Q: What does DFT-r2SCAN give for Zr$_2$CSe in R3m, No. 160?
A: The energy above hull is 22 meV/atom, the cohesive energy is 6.75 eV/atom, the states at Fermi level is 0.11 per eV per atom, the unenhanced Sommerfeld coefficient is 1.04 mJ/(mol K²) and the density is 6.89 g/cm³.

Task: estimate the DFT-r2SCAN result for Sc2IrCu in P4/mmm.
Answer: energy above hull 35 meV/atom, cohesive energy 5.47 eV/atom, states at Fermi level 0.48 per eV per atom, unenhanced Sommerfeld coefficient 4.52 mJ/(mol K²), density 8.55 g/cm³ and formation energy with spin-orbit coupling -0.697 eV/atom

Q: What does PBEsol+DMFT give for GaRu$_3$ in Pm-3m, No. 221?
A: The electronic heat capacity coefficient γ is 21.136 mJ/(mol K²).

Q: What does PBEsol+DMFT give for MgLa2NiIn in P4/mmm?
A: The electronic heat capacity coefficient γ is 10.195 mJ/(mol K²).

Q: What does PBEsol+DMFT give for BiInPd in P6$_3$mc, No. 186?
A: The electronic heat capacity coefficient γ is 3.480 mJ/(mol K²).

Q: What does DFT-r2SCAN give for Ca1 Ge4 Ir2 Y1 in Immm?
A: The energy above hull is 28 meV/atom, the cohesive energy is 5.24 eV/atom, the states at Fermi level is 0.31 per eV per atom, the unenhanced Sommerfeld coefficient is 5.84 mJ/(mol K²), the density is 8.81 g/cm³ and the formation energy with spin-orbit coupling is -0.739 eV/atom.

Q: What does DFT-r2SCAN give for Ba2InGa4Al3 in P-4m2?
A: The energy above hull is 23 meV/atom, the cohesive energy is 3.29 eV/atom, the states at Fermi level is 0.22 per eV per atom, the unenhanced Sommerfeld coefficient is 5.1 mJ/(mol K²) and the density is 5.29 g/cm³.

Q: What does DFT-r2SCAN give for Mg$_2$SrGe$_2$ in I4/mmm, No. 139?
A: The energy above hull is 0.0 meV/atom, the cohesive energy is 3.12 eV/atom, the states at Fermi level is 0.23 per eV per atom, the unenhanced Sommerfeld coefficient is 2.70 mJ/(mol K²) and the density is 4.00 g/cm³.

Task: estimate the r²SCAN+rVV10 result for Ce2 Mn1 S6 Tl3 in C2/m.
Answer: energy above hull 38 meV/atom, cohesive energy 4.49 eV/atom, states at Fermi level 0.93 per eV per atom, unenhanced Sommerfeld coefficient 26.3 mJ/(mol K²), density 6.15 g/cm³ and formation energy with spin-orbit coupling -1.316 eV/atom

Q: What does PBEsol+DMFT give for AgCo3IrAl3 in P4mm?
A: The electronic heat capacity coefficient γ is 126.48 mJ/(mol K²).

Task: estimate the DFT-r2SCAN result for BaCaSi in P4/nmm.
Answer: vibrational entropy (50 K) 19.5 J/(mol K), vibrational entropy (100 K) 47.7 J/(mol K), vibrational entropy (200 K) 90.3 J/(mol K), vibrational entropy (298 K) 118.2 J/(mol K), vibrational entropy (600 K) 169.2 J/(mol K) and vibrational entropy (1000 K) 207.0 J/(mol K)

Task: estimate the DFT-r2SCAN result for SnMgSc in Pnma, No. 62.
Answer: energy above hull 47 meV/atom, cohesive energy 3.48 eV/atom, states at Fermi level 0.57 per eV per atom, unenhanced Sommerfeld coefficient 4.02 mJ/(mol K²), density 4.55 g/cm³ and formation energy with spin-orbit coupling -0.485 eV/atom

Task: estimate the DFT-r2SCAN result for Mn$_4$WTa$_3$ in Pmmm, No. 47.
Answer: energy above hull 74 meV/atom, cohesive energy 5.62 eV/atom, states at Fermi level 0.30 per eV per atom, unenhanced Sommerfeld coefficient 5.76 mJ/(mol K²), density 14.16 g/cm³ and formation energy with spin-orbit coupling -0.037 eV/atom

Q: What does PBEsol+DMFT give for MoV2N in P4/nmm?
A: The electronic heat capacity coefficient γ is 7.620 mJ/(mol K²).

Task: estimate the DFT-r2SCAN result for Mn$_3$ScC$_2$ in Amm2, No. 38.
Answer: energy above hull 92 meV/atom, cohesive energy 5.02 eV/atom, states at Fermi level 0.53 per eV per atom, unenhanced Sommerfeld coefficient 7.50 mJ/(mol K²) and density 5.52 g/cm³

Q: What does r²SCAN+rVV10 give for URa$_4$N$_4$ in C2/m, No. 12?
A: The energy above hull is 0.0 meV/atom, the cohesive energy is 4.45 eV/atom, the states at Fermi level is 0.30 per eV per atom, the unenhanced Sommerfeld coefficient is 6.30 mJ/(mol K²), the density is 7.93 g/cm³ and the formation energy with spin-orbit coupling is -0.929 eV/atom.